Computed values

r2SCAN run on Li₂LuCu₂Si₂ in R-3m finished: density = 5.58 g/cm³, energy above competing phases = 29 meV/atom, cohesive energy = 3.95 eV/atom, states at Fermi level = 0.23 per eV per atom
r2SCAN run on BaRhBi3 in I4mm finished: density = 9.54 g/cm³, energy above competing phases = 67 meV/atom, cohesive energy = 3.37 eV/atom, states at Fermi level = 0.64 per eV per atom
r2SCAN run on ThCo in Cmcm finished: density = 11.83 g/cm³, energy above competing phases = -55 meV/atom, cohesive energy = 5.50 eV/atom, states at Fermi level = 0.65 per eV per atom
r²SCAN+rVV10 run on HfVF₆ in Fm-3m finished: density = 4.29 g/cm³, energy above competing phases = 34 meV/atom, cohesive energy = 5.80 eV/atom
r2SCAN run on BaLa₃O₂ in R-3m finished: density = 6.14 g/cm³, cohesive energy = 5.08 eV/atom, states at Fermi level = 0.53 per eV per atom
r2SCAN run on RbInO₂ in R-3m finished: density = 6.22 g/cm³, energy above competing phases = -53 meV/atom, cohesive energy = 3.94 eV/atom
r2SCAN run on CaEuF₄ in I4₁/amd finished: density = 4.99 g/cm³, energy above competing phases = 16 meV/atom, cohesive energy = 5.45 eV/atom
r2SCAN run on CrAl8 in P-31m finished: density = 3.19 g/cm³, energy above competing phases = 37 meV/atom, cohesive energy = 3.63 eV/atom, states at Fermi level = 0.39 per eV per atom
r2SCAN run on ZnAl in P6₃/mmc finished: density = 5.04 g/cm³, energy above competing phases = 31 meV/atom, cohesive energy = 2.50 eV/atom, states at Fermi level = 0.32 per eV per atom
r2SCAN run on AlAsO4 in I41md finished: density = 5.12 g/cm³, cohesive energy = 5.12 eV/atom [measured: AlAsO4 (trigonal, P3121): density 3.25 g/cm³ (298 K)]
r²SCAN+U+rVV10 run on Mn₅Cl₈ in C2/m finished: density = 3.15 g/cm³, energy above competing phases = 93 meV/atom
r²SCAN+rVV10 run on Cs₂GaBrF₄ in P4/mmm finished: density = 4.94 g/cm³, energy above competing phases = 8 meV/atom, cohesive energy = 4.01 eV/atom
r2SCAN run on K₂AuAs in C2/c finished: density = 4.43 g/cm³, cohesive energy = 2.59 eV/atom
PBE run on La₃MnN₅ in I4/mcm finished: density = 6.78 g/cm³, energy above competing phases = -71 meV/atom, cohesive energy = 5.83 eV/atom, states at Fermi level = 0.44 per eV per atom
r2SCAN run on ThHfN₂ in Pnma finished: density = 12.52 g/cm³, cohesive energy = 7.27 eV/atom, states at Fermi level = 0.33 per eV per atom
PBE run on GdTaB₃ in P2₁/m finished: density = 9.86 g/cm³, cohesive energy = 6.73 eV/atom, states at Fermi level = 0.37 per eV per atom